{"compound": "SbAs", "space_group": "R3m", "method": "optB86b-vdW", "density [g/cm³]": 6.26, "density of states at the Fermi level [per eV per atom]": 0.10, "experimental value": "SbAs (allemontite, R-3m): density 6 g/cm³"}
{"compound": "Ba2Ti3TaAs4O2", "space_group": "Cmmm", "method": "DFT-PBEsol", "density [g/cm³]": 6.57, "energy above the lowest-energy combination of other phases [meV/atom]": 47, "density of states at the Fermi level [per eV per atom]": 0.58}